First-principles data

formula & symmetry & method & result \\
\hline
MnTcO4Cl & C2/m & r2SCAN+U & nearest neighbours (Tc–O) 1.71 Å; nearest neighbours (Mn–O) 2.17 Å; nearest neighbours (Mn–Cl) 2.44 Å \\
Tl2PbNp3O12 & R-3m & r²SCAN & nearest neighbours (Np–O) 1.84 Å; nearest neighbours (Tl–O) 2.69 Å; nearest neighbours (Pb–O) 2.85 Å \\